[r2SCAN with spin–orbit coupling] HgC4N2H4Cl2 (C2/m), hole transport: Seebeck coefficient α for a doping density of 1e+18/cm³ at 900 K = 796 μV K⁻¹, Seebeck coefficient α for a doping density of 1e+19/cm³ at 900 K = 598 μV K⁻¹, Seebeck coefficient α for a doping density of 1e+20/cm³ at 900 K = 401 μV K⁻¹, Seebeck coefficient α for a doping density of 1e+21/cm³ at 900 K = 211 μV K⁻¹
[DFT-PBEsol] Al2Co8TaW (P3m1): ρ_calc = 10.55 g/cm3, average distance from each atom to its closest neighbor = 2.407 Å, unit-cell parameter a = 4.643 Å, unit-cell parameter c = 7.505 Å, average of the 16 shortest interatomic distances from the Ta site = 2.759 Å
[DFT (r2SCAN)] GaZnZr6 (P4/mmm): average volume per atom = 20.5 Å³/atom
[r2SCAN+rVV10] CdSmCsSe3 (Cmcm): F_vib(50 K) = 19 meV per atom, F_vib(100 K) = 11 meV per atom, F_vib(200 K) = -18 meV per atom, F_vib(298 K) = -59 meV per atom, F_vib(600 K) = -228 meV per atom, F_vib(1000 K) = -513 meV per atom
[DFT (r2SCAN)] Pd3Ca2Sb (R-3m): optical absorption per unit volume of a small spherical particle in water between 400 and 700 nm = 29 μm²/μm³, optical absorption per unit volume of a small spherical particle in water between 700 and 1350 nm = 6.6 μm²/μm³
[DFT (r2SCAN)] BiPd3Ca2 (R-3m): (ρλ)_max (worst transport axis) = 22.4 ×10⁻¹⁶ Ω m²
[r2SCAN+rVV10] SnK3Cl6 (R-3): occupied Cl 3p band center relative to the valence band maximum = -2.59 eV
[WC] Al5GaSbAs5 (P3m1), (0001)-plane biaxial strain: -4.5%: average volume per atom = 22.3 Å³/atom
[r2SCAN+U+rVV10] AuMnBr4 (P-1): average volume per atom = 28.0 Å³/atom
[r2SCAN+rVV10 with HSE06 band edges] PdY6Br10 (P-1), sulfur dopant on a bromine site, 2i site at (0.45, 0.82, 0.09), under the growth conditions most favorable for the defect (remark: further charges may be stable): ΔEf(q = -1) with the Fermi energy at the VBM = 0.94 eV
[r2SCAN+rVV10] SrBaPH (Amm2): E_hull = 72 meV per atom, cohesive energy Ec = 3.51 eV atom⁻¹, ρ_calc = 3.92 g/cm3
[r2SCAN+rVV10] C8H5F (P21): main component Vzz of the EFG tensor at F = 27.3 ×10²¹ V/m², ηQ(F) = 0.18